Computed values

When Ba2BiAs2 (Immm) is calculated with r2SCAN+rVV10, the unscreened Drude ħω_p is 3.91 eV, the smallest principal Drude plasma energy ħω_p is 1.02 eV, the lowest plasmon energy is 10.37 eV, the solar absorptance αs (opaque) is 54 % and the spectral extent of optical hyperbolicity is 0.19 eV.
We ran r2SCAN on Au₄In₂SnSb (Fmmm) and found that its elastic tensor component C44 is 2.8 GPa and its elastic tensor component C66 is 49.7 GPa.
When CaCoZn₃ (Pm3̄m) (at 15 GPa) is calculated with PBEsol, the electronic density of states near the Fermi level (within about 0.2 eV) is 0.398 states/eV per atom.
We ran r2SCAN+rVV10 on MnAl₃PS₄ (P3m1) and found that its D_calc is 2.76 g/cm^3, its formation energy ΔEcp relative to the most competing phases is 114 meV per atom and its atomization energy per atom is 4.41 eV atom⁻¹.